crystal	symmetry	theory	unit-cell volume [Å³]	number of atoms in the cell	volume per atom [Å³]
BaMgO₈Sn₂Sr₂	P3̄m1	SevenNet-0+D3(BJ) (machine-learned potential)	217.2	14	15.51